formula, symmetry, case, method, remark, result
(100)-oriented MnGaAl₂ surface, #139, 3.7 Å slab, r2SCAN, doubtful: the cell's symmetry or starting geometry may have kept it from a lower structure, surface energy 1.55 J/m²
CuAuIn2Te4, I-4, -, r2SCAN+rVV10, -, energy above hull 25 meV/atom; cohesive energy 3.19 eV/atom; density 6.65 g/cm³; formation energy with spin-orbit coupling -0.278 eV/atom
CaC₂As₂, #6, -, r2SCAN, -, formation energy -0.48 eV per atom
Nb₁₂Fe₂PdRu, #202, -, OFR2, -, volume 16.4 Å³ per atom
magnesium germanium phosphide, #115, at 300 kelvin, r2SCAN, -, median free path (heat carriers) 100 nm; median speed (heat carriers) 3.2 km/s; median lifetime (heat carriers) 29 ps
Sc₄ZrFe₅, #123, -, PBEsol, -, density 6.157 g/cm³; mean distance to the nearest neighbour 2.671 Å; lattice constant a 3.097 Å; lattice constant c 15.47 Å; mean distance from the Sc site to its 8 nearest neighbours 2.686 Å
Ag₆OF₄, #9, -, HSE06, -, theoretical least direct gap 1.25 eV; theoretical band gap with spin-orbit coupling 1.02 eV
LaRu2GeN, Cmcm, -, r2SCAN, -, mean Bader charge (La) 1.65 e; mean Bader charge (Ru) -0.12 e; mean Bader charge (Ge) -0.13 e; mean Bader charge (N) -1.28 e
Sc₃Cu₈Ag, #156, -, r2SCAN, -, permittivity at 633 nm (ε1) -5.2; permittivity at 633 nm (ε2) 15
MgSbSe₂Br, #12, -, r2SCAN+rVV10, -, volume 25.9 Å³ per atom
CsCa(NO₂)₃, #146, -, r2SCAN, -, largest shear thickness coupling k2 0.7 %; largest clamped film e31f 0.09 C/m²; largest harvesting figure 0.2 GPa
Ca₃GeSe₄, #25, -, r2SCAN+rVV10, -, bulk modulus 52 GPa
Cs3NaZn2F9, P-3m1, -, HSE06, -, theoretical gap of one spin 7.97 eV
Rh₂GeSb, #26, -, r2SCAN, -, plasma frequency 3.63 eV; rms Fermi velocity 7.73 ×10⁵ m/s; resistivity times mean free path 29.1 ×10⁻¹⁶ Ω m²; lowest plasma frequency 2.66 eV; highest plasma frequency 4.97 eV; resistivity times mean free path along best axis 15.5 ×10⁻¹⁶ Ω m²
YSc₂Ga₂, #127, -, r2SCAN, -, states at the Fermi level per eV per atom of its element (Y 4d) 0.70; states at the Fermi level per eV per atom of its element (Sc 3d) 0.45; states at the Fermi level per eV per atom of its element (Ga 4s) 0.014; states at the Fermi level per eV per atom of its element (Ga 4p) 0.20
BaPt₂Sb₂, #139, -, MACE-MPA-0 (machine-learned potential), without LO-TO splitting, highest zone-center phonon 144 cm⁻¹